Calculated properties

At the DFT-HSE06 level, conduction electrons in terbium triformate (No. 160) shows a thermopower S with 1e+18 carriers/cm³ at 600 K of -670 μV/K, a thermopower S with 1e+19 carriers/cm³ at 600 K of -472 μV/K, a thermopower S with 1e+20 carriers/cm³ at 600 K of -278 μV/K and a thermopower S with 1e+21 carriers/cm³ at 600 K of -110 μV/K.
At the DFT-r2SCAN level, Cu₂Hf₃ (No. 139) (P = 4 GPa) shows a DOS within ~0.2 eV of E_F of 0.662 states/eV per atom.
According to DFT-r2SCAN, Sr2Mg3Ir2 (C2/m) has a bare conduction-electron plasma energy E_p of 3.32 eV, an unscreened plasma energy (minimum over polarisation directions) of 2.87 eV, a lowest-energy plasmon of 6.86 eV, a localized surface plasmon resonance quality factor −ε_1/ε_2 at 633 nm of 0.37, an absorptance averaged over the solar spectrum in the opaque limit of 42 % and a visible transmittance T_vis at a film thickness of 10 nm of 35 %.
At the DFT-r2SCAN level, ErFe2B2 (I4/mmm) shows an Er local moment (4f moments not included) of -0.06 μ_B, a Fe local moment (4f moments not included) of 1.83 μ_B and a B local moment (4f moments not included) of -0.15 μ_B.
At the DFT-r2SCAN level, Al₄InP₃As₂ (No. 44) shows a theoretical band-gap energy of 1.84 eV.
At the PBEsol+DMFT level, MnLa₂CdO₆ (No. 146) (R3 ordered phase, 43% dissimilar pairs) shows a maximum dynamically screened moment of a d shell in the paramagnetic state of 2.976 μ_B and a max. d-shell μ_inst of 3.175 μ_B.
At the DFT-r2SCAN level, PdVTi₄ (No. 12) shows a mean net atomic charge of Ti from Bader analysis of 0.56 e, a mean net atomic charge of V from Bader analysis of -0.49 e and a mean net atomic charge of Pd from Bader analysis of -1.75 e.
According to DFT-r2SCAN, La₃Ge₅ (No. 43) has a n(Ge 4p) per atom summed over filled states of 2.7 and an occupied Ge 4p band center relative to the Fermi level of -2.75 eV.